First-principles data

MoSn$_2$Se$_6$ (#12) was studied in DFT-LDA, where its unit-cell volume (18 atoms) equals 409.3 Å³. half-Heusler NbFeSb was studied in DFT (PBE), where its cell volume V equals 211.4 Å³ and its number of formula units Z equals 4. Within DFT-LDA, Cd$_4$S$_3$Te (#8) is found to have a unit cell volume of 418.0 Å³ and a number of formula units Z of 2. Within r2SCAN meta-GGA, low quartz (SiO$_2$) is found to have a cell volume (9 atoms) of 113.7 Å³. CdSnP2 (P-4m2) was studied in DFT (PBEsol) (remark: doubtful: it relaxed to a cell whose proportions differ from the given one's by over 8%), where its unit-cell volume equals 100.3 Å³, its number of formula units Z equals 1 and its volume per atom equals 25.06 Å³. Within PBEsol+D3(BJ), Na$_2$La$_2$SbCl$_5$ (#139) is found to have a cell volume (Z = 2) of 627.1 Å³. Within PET-OMat-S (machine-learned potential), AlSc2N3 (P-3m1) is found to have a cell volume (Z = 1) of 63.01 Å³ and a volume per atom of 10.50 Å³. Within rVV10, TiSnSe2Te2 (P2/m) is found to have a volume of the conventional unit cell of 168.9 Å³, a number of formula units Z of 1 and a volume per atom of 28.15 Å³. Within DFT (PBEsol), Pb$_3$MgSnTe$_5$ (#160) is found to have a cell volume V (hexagonal axes) of 943.5 Å³ and a number of formula units Z of 3. SrN3I (P21/m) was studied in DFT (PBEsol), where its volume of the unit cell (Z = 2) equals 197.7 Å³. rutile GeO2 (P42/mnm) was studied in PET-OMAD-S+D3(BJ) (machine-learned potential), where its volume of the unit cell equals 55.79 Å³, its number of atoms in the cell equals 6 and its volume per atom equals 9.298 Å³. Na5AgTe3 (P3m1) was studied in DFT (PBEsol), where its cell volume V (Z = 1) equals 267.3 Å³ and its volume per atom equals 29.70 Å³. InGaSe2 (P63mc) was studied in DFT-LDA, where its unit cell volume equals 208.5 Å³ and its number of atoms in the cell equals 8. TlIn$_2$WO$_3$F$_3$ (#146) was studied in DFT (PBEsol), where its conventional cell volume (hexagonal axes, 30 atoms) equals 520.2 Å³. Within LAK, bcc Nb is found to have a volume of the unit cell of 38.68 Å³, a number of atoms in the cell of 2 and a volume per atom of 19.34 Å³. Within DFT (PBEsol), Ni$_3$ZnAl$_2$ (#123) is found to have a unit cell volume (6 atoms) of 69.84 Å³.